| Formula | Space group | Method | Result |
|---|---|---|---|
| orthorhombic ordered Cd<sub>0.25</sub>Hg<sub>0.75</sub>Se<sub>0.25</sub>Te<sub>0.75</sub> | #38 | HSE03 | unit cell volume 544.3 Å³; number of atoms in the cell 16 |
| Ta2NbSi2 | P4/mbm | HISS | unit cell volume (Z = 2) 155.0 Å³; volume per atom 15.50 Å³ |
| tetragonal CuAuPd<sub>4</sub> | #123 | PBEsol | unit cell volume (Z = 1) 86.55 Å³ |
| C4Cl6Ge2O4Ru | P21/c | HSE06+D3 | unit cell volume 782.0 Å³; number of atoms in the cell 34 |
| rhombohedral Pb<sub>4</sub>AgAu<sub>3</sub> | #160 | LDA | unit cell volume (hexagonal axes) 547.3 Å³; number of formula units Z 3 |
| Cu2MnSnTe2Se2 | C2 | r²SCAN+rVV10 | unit cell volume 416.0 Å³; number of formula units Z 2 |
| tetragonal Cu<sub>2</sub>Pd<sub>5</sub>Hf | #139 | PBEsol | unit cell volume 228.2 Å³; number of formula units Z 2 |
| orthorhombic Cu<sub>7</sub>Ag<sub>2</sub>NiIr<sub>2</sub> | #25 | r²SCAN+rVV10 | unit cell volume (Z = 1) 152.2 Å³; volume per atom 12.68 Å³ |
| trigonal TaZr | #164 | r²SCAN | unit cell volume (Z = 2) 82.13 Å³; volume per atom 20.53 Å³ |
| hexagonal GaPt<sub>2</sub>La | #194 | PBEsol | unit cell volume (8 atoms) 160.8 Å³; volume per atom 20.10 Å³ |
| tetragonal SnIrSc<sub>2</sub> | #123 | optPBE-vdW | unit cell volume 80.24 Å³; number of formula units Z 1; volume per atom 20.06 Å³ |
| monoclinic PtVTiTe<sub>6</sub> | #8 | rev-vdW-DF2 | unit cell volume (18 atoms) 474.5 Å³ |
| hexagonal Ca<sub>2</sub>SSe | #187 | LDA | unit cell volume 112.6 Å³; number of formula units Z 1 |
| orthorhombic Mn<sub>2</sub>Ca<sub>2</sub>As<sub>2</sub>PH | #63 | r²SCAN | unit cell volume (Z = 4) 649.6 Å³ |
| monoclinic Au<sub>2</sub>AgLiNa<sub>2</sub>C<sub>6</sub> | #5 | HSE06 | unit cell volume (Z = 2) 485.9 Å³ |
| tetragonal Al<sub>2</sub>ZnSiN<sub>4</sub> | #111 | r²SCAN | unit cell volume 82.32 Å³; number of formula units Z 1; volume per atom 10.29 Å³ |
| tetragonal Rb<sub>2</sub>O<sub>8</sub>IBr | #119 | r²SCAN | unit cell volume 457.7 Å³; number of formula units Z 2 |
| Mn5Co6Si | Immm | MACE-MPA-0 (machine-learned potential) | unit cell volume (24 atoms) 278.4 Å³ |
| tetragonal TiScP<sub>2</sub> | #123 | SevenNet-0 (machine-learned potential) | unit cell volume (4 atoms) 68.80 Å³ |
| La6Ni2Rh | P21/c | r²SCAN | unit cell volume (18 atoms) 536.0 Å³ |
| Mg2ZnS3 | Cmc21 | r²SCAN | unit cell volume (24 atoms) 519.4 Å³ |
| rock-salt BaS | - | PET-OMAD-S (machine-learned potential) | unit cell volume (Z = 4) 255.5 Å³ |
| Mo2C | P-31m | PET-OMAD-S (machine-learned potential) | unit cell volume (Z = 3) 109.9 Å³ |
| orthorhombic PbCs<sub>2</sub>Se<sub>3</sub> | #63 | PBEsol | unit cell volume 923.6 Å³; number of formula units Z 4 |